{"formula": "orthorhombic Hg2Ge2AsP3", "sg": "Cmm2", "xc": "HSE06+D3", "total spin moment [μB/formula unit]": 0.00}
{"formula": "2-MnP4", "xc": "HSE06+D3", "magnetic moment [μB per formula unit]": 0.00}
{"formula": "monoclinic Rb2InPuCl6", "sg": "P2_1/c", "xc": "r2SCAN+rVV10", "total spin moment [μB per formula unit]": 5.0}
{"formula": "NaLaTc2O8", "sg": "I-4", "xc": "r2SCAN", "magnetic moment [μB per formula unit]": 0.00}
{"formula": "CsCl-type YbAg", "xc": "r2SCAN", "net moment per formula unit [μB]": 0.00}
{"formula": "CsErZnTe3", "sg": "Cmcm", "xc": "HSE06+D3", "remark": "4f moments left out", "magnetic moment [μB per formula unit]": 0.00}
{"formula": "monoclinic CuAuWTe4", "sg": "P2_1/m", "xc": "r2SCAN", "magnetic moment [μB per formula unit]": 0.00}
{"formula": "tetragonal HfAuMn", "sg": "I4mm", "xc": "LDA", "remark": "not the ground state", "total spin moment [μB/formula unit]": 0.00}